Simulation summary

PET-OMAD-S (machine-learned potential) gives ilmenite CdSnO3 (R-3) a lowest optical phonon at the zone centre (negative if imaginary) of 100.8 cm⁻¹, a mean linear thermal expansion coefficient at 300 K of 9.052 10⁻⁶/K, a mean Grüneisen parameter at 300 K of 1.410, a heat capacity at constant pressure at 300 K of 101.75 J/(mol K) and an entropy at 298.15 K of 112.85 J/(mol K).

a learned potential, harmonic, at constant volume, on a structure that the potential relaxed and DFT didn't gives CaLaGe3 (Cmcm) a harmonic heat capacity at 298 K by a learned potential of 119.5 J/(mol K).

PBEsol, quasi-harmonic to first order, at constant pressure predicts that BaPbAu4S4 (C2) has a heat capacity at constant pressure at 300 K by PBEsol of 235 J/(mol K).

DFT (LDA) gives 2H-AlN (at 20 GPa) a lowest optical phonon at the zone centre (negative if imaginary) of 236.7 cm⁻¹, a mean linear thermal expansion coefficient at 300 K of 1.457 10⁻⁶/K, a thermal expansion coefficient across the c axis at 300 K of 1.879 10⁻⁶/K, a thermal expansion coefficient along the c axis at 300 K of 0.613 10⁻⁶/K, a mean Grüneisen parameter at 300 K of 0.510 and a heat capacity at constant pressure at 300 K of 27.76 J/(mol K). In experiments on AlN (P63mc) at ambient pressure, the linear thermal expansion coefficient is 4.2 10⁻⁶/K (along c, 293 to 1073 K) and the heat capacity is 30.2 J/(mol K) (ceramic, 300 K). In experiments on AlN (hexagonal, P63mc) at ambient pressure, the linear thermal expansion coefficient is 4.2 10⁻⁶/K. In experiments on AlN (wurtzite, P63mc) at ambient pressure, the linear thermal expansion coefficient is 5.3 10⁻⁶/K (in the basal plane, 293 to 1073 K, X-ray diffraction).

a learned potential, quasi-harmonic to first order, at constant pressure, on a structure that the potential relaxed and DFT didn't predicts that ScCu2 (Imma) has a heat capacity at constant pressure at 300 K by a learned potential of 72.3 J/(mol K).

PET-OMAD-S (machine-learned potential) predicts that SrBi3 (Pm-3m) has a lowest optical phonon at the zone centre (negative if imaginary) of 62.17 cm⁻¹, a mean linear thermal expansion coefficient at 300 K of 23.19 10⁻⁶/K, a mean Grüneisen parameter at 300 K of 2.469, a heat capacity at constant pressure at 300 K of 103.92 J/(mol K) and an entropy at 298.15 K of 222.08 J/(mol K).

PBEsol with the coupling to phonons gives alpha-ThSi2-type LaSi2 (I41/amd) a Sommerfeld coefficient γ of 5.97 mJ/(mol K²). In experiments on it, the Sommerfeld coefficient is 6 mJ/(mol K²) (ThSi2 type, polycrystal).

DFT-PBEsol predicts that RbYS2 (R-3m) has an entropy at 298.15 K of 137.56 J/(mol K).